Calculated properties

Calculations on cubic CaSiO3 perovskite (space group Pm-3m) with GGA-PBEsol yield a unit-cell volume (Z = 1) of 45.68 Å³.
With PET-OMat-S (machine-learned potential), we obtain for Ag<sub>2</sub>AuIn (space group P4/mmm, tetragonal) a conventional cell volume (4 atoms) of 75.83 Å³.
Calculations on AlGa3As3P (space group R3m) with GGA-PBE yield a unit cell volume (hexagonal axes, 24 atoms) of 556.4 Å³.
With GGA-PBEsol, we obtain for NiB (space group P6<sub>3</sub>/mmc, hexagonal) a volume of the unit cell of 33.33 Å³, a number of atoms in the cell of 4 and a volume per atom of 8.333 Å³.
Calculations on Cd<sub>2</sub>Pt<sub>2</sub>SiGe (space group Pmc2<sub>1</sub>, orthorhombic) with r²SCAN yield a cell volume V of 209.4 Å³ and a number of atoms in the cell of 12.
With optB88-vdW, we obtain for Zn4S3Se (space group Cm) a cell volume V of 338.9 Å³ and a number of formula units Z of 2.
With r²SCAN, we obtain for SrCuAuSn<sub>2</sub> (space group I-4m2, tetragonal) a unit cell volume (Z = 2) of 241.1 Å³.
Calculations on 3R-Lu<sub>2</sub>CCl<sub>2</sub> with rev-vdW-DF2 yield a unit cell volume (hexagonal axes) of 301.5 Å³ and a number of formula units Z of 3.